Q: What does r2SCAN+rVV10 give for CrV2Se4S2 (P3m1)?
A: The spin polarisation of current is 90 %.

Q: What does r2SCAN meta-GGA give for ordered CoGa0.5Al0.5 (P4/mmm)?
A: The volume is 12 Å³ per atom.

Task: estimate the r2SCAN meta-GGA result for SrWON2 (Pca2_1) (300 K).
Answer: cubic forces at classical thermal displacements percent of harmonic 13, four phonon percent of heat carrying phonons scattering 7 and tunnelling percent of conductivity 8

Q: What does r2SCAN meta-GGA give for a dilute Al solute in CoPd (Cmcm) (remark: it replaces Co; with a chemical potential of 0.0 eV for the replaced atom)?
A: The heat of solution from its element is -1.68 eV.

Task: estimate the GGA-PBEsol result for Ba3SnTe4 (Pmm2).
Answer: mean electron effective mass 0.43 electron masses

Q: What does an optimally tuned hybrid with spin-orbit coupling give for orthorhombic ZnSiN2 (Pna21) (on the r2SCAN structure)?
A: The calculated band gap is 5.4 eV.

Task: estimate the r2SCAN+rVV10 shifted to the HSE06 gap result for PbAtF (P4/nmm).
Answer: refractive index at long wavelengths 2.50, electronic permittivity 6.26, refractive index at 589 nm 2.70, birefringence at long wavelengths 0.304, birefringence at 589 nm 0.399 and onset of direct absorption at 1 per μm 2.93 eV

Q: What does r2SCAN meta-GGA give for RhPd6Zn5 (Cmmm)?
A: The colour CIELAB (L*) is 82, the colour CIELAB (a*) is 0.00, the colour CIELAB (b*) is 3 and the colour CIELAB (C*) is 3.

Q: What does HSE06 hybrid DFT give for Cu2B2SeS3 (20-1) (C2) (Cu termination above S, from the bulk band edges)?
A: The surface electron affinity is 2.7 eV.

Task: estimate the r2SCAN + spin-orbit coupling result for electrons in Cd4Te2SeS (I-42m).
Answer: highest power factor over relaxation time (300 K) 1.2 ×10¹⁰ W/(m K² s), highest power factor over relaxation time (600 K) 3.4 ×10¹⁰ W/(m K² s) and highest power factor over relaxation time (900 K) 6.2 ×10¹⁰ W/(m K² s)

Q: What does PET-MAD-S 1.6 (machine-learned potential) give for La4GeP (P4/mmm)?
A: The elastic constant C44 is 5.23 GPa, the Poisson's ratio (Hill average) is 0.452, the longitudinal speed of sound in a polycrystal is 3.235 km/s, the transverse speed of sound in a polycrystal is 0.958 km/s and the elastic Debye temperature is 104.0 K.

Task: estimate the r2SCAN meta-GGA result for Sc5AgIn4 (P4/mmm).
Answer: reflectance (450 nm) 51 %, reflectance (550 nm) 49 %, reflectance (633 nm) 48 % and reflectance (650 nm) 48 %

Q: What does r2SCAN+U give for Rb2FeF4 (I4/mmm)?
A: The hole mass (in the ab plane) is 48 m_e.

Task: estimate the HSE06 hybrid DFT result for Co6RhIr (P-6m2).
Answer: calculated band gap 0.0 eV

Q: What does DFT-LDA give for Ti6Zn4AlCd (C2/m) (remark: doubtful)?
A: The net magnetic moment is 0.0 μB per atom.

Q: What does r2SCAN meta-GGA give for CoRhGa2 (Fm-3m)?
A: The net magnetic moment is 0.0 μB per atom.

Task: estimate the r2SCAN meta-GGA result for ScGeSbO6 (P4_2nm) (remark: signs depend on the cell's orientation).
Answer: piezoelectric strain coefficient (d15) 1.1 pC/N, piezoelectric strain coefficient (d31) 0.1 pC/N and piezoelectric strain coefficient (d33) -0.1 pC/N

Task: estimate the r2SCAN + spin-orbit coupling result for holes in glaserite-type K3Na(SeO4)2 (P-3m1) (remark: The holes are so heavy that they may hop rather than move in bands, which the calculation assumes).
Answer: highest power factor over relaxation time (300 K) 17 ×10¹⁰ W/(m K² s), highest power factor over relaxation time (600 K) 19 ×10¹⁰ W/(m K² s) and highest power factor over relaxation time (900 K) 18 ×10¹⁰ W/(m K² s)

Q: What does r2SCAN+rVV10 with HSE06 band edges give for the ScPt3(100) [Pm-3m]/NaCl(100) [Fm-3m] contact, fit 2 (remark: this method failed a lab check: a barrier's change between two metals on one substrate)?
A: The electron barrier is 3.23 eV and the hole barrier is 3.45 eV.

Task: estimate the r2SCAN with HSE06 band edges result for Mg_i in MgSe2O5 (Pbcn) (remark: further charges may be stable).
Answer: emission width at 300 K (electron capture at charge +1) 0.70 eV

Task: estimate the HSE06 + spin-orbit coupling result for electrons in CaSnTeO6 (P312).
Answer: Seebeck coefficient at 300 K (doping 1e+18 per cm³) -383 μV/K, Seebeck coefficient at 300 K (doping 1e+19 per cm³) -194 μV/K and Seebeck coefficient at 300 K (doping 1e+20 per cm³) -60 μV/K

Task: estimate the r2SCAN meta-GGA result for normal spinel Mg2TiO4.
Answer: mean phonon frequency (Mg) 339 cm-1, mean phonon frequency (Ti) 373 cm-1 and mean phonon frequency (O) 455 cm-1

Q: What does r2SCAN meta-GGA give for SnPb2TeO4Br2 (Amm2) (biaxial ε∥ = +2.4%, (100) plane)?
A: The mean electron effective mass is 0.36 electron masses.

Task: estimate the r2SCAN + spin-orbit coupling result for electrons in Ag2CdSiTe3Se (Cm) (remark: The undoped crystal's own electrons and holes change the coefficient by 10 μV/K or more up to 10¹⁸ per cm³ at 900 K, and the second set's often at heavier doping and lower temperature too. Those values hang on the gap, and on giving electrons and holes the same relaxation time. r2SCAN usually makes a gap too narrow. HSE06 gives these bands a gap of 1.01 eV).
Answer: highest power factor over relaxation time (with a coefficient of at least 100 microvolt per K, 300 K) 1.2 ×10¹⁰ W/(m K² s), highest power factor over relaxation time (with a coefficient of at least 100 microvolt per K, 600 K) 7.7 ×10¹⁰ W/(m K² s) and highest power factor over relaxation time (with a coefficient of at least 100 microvolt per K, 900 K) 23 ×10¹⁰ W/(m K² s)